## Fm-3m Ag(110) on Pnma Sb2Se3(100)
r²SCAN+rVV10 results
closest atomic contact across the interface: 2.64 Å
interface dipole (ID): -0.164 eV